DFT results

Compound  Symmetry  System  Functional  Result
Mg3ZnAl3Ge2  P-62m  -  r2SCAN meta-GGA  energy above the convex hull 57 meV per atom; cohesive energy Ec 2.92 eV per atom; density of states at the Fermi energy 0.23 per eV per atom; band value of the electronic specific heat coefficient 4.95 mJ/(mol K²); density 3.77 g/cm^3
Sc3CoPt2  P4/mmm  -1.5% biaxial strain in the (001) plane  PBEsol+DMFT  Sommerfeld coefficient 12.378 mJ/(mol K²)
Al7 Ca3 Zn4  C2/m  -  r2SCAN meta-GGA  energy above the convex hull 47 meV per atom; cohesive energy Ec 2.95 eV per atom; density of states at the Fermi energy 0.33 per eV per atom; band value of the electronic specific heat coefficient 11.1 mJ/(mol K²); density 3.55 g/cm^3
Al4 La1 Rh2 Sr1  Amm2  -  r2SCAN meta-GGA  energy above the convex hull 40 meV per atom; cohesive energy Ec 4.62 eV per atom; density of states at the Fermi energy 0.46 per eV per atom; band value of the electronic specific heat coefficient 8.64 mJ/(mol K²); density 5.30 g/cm^3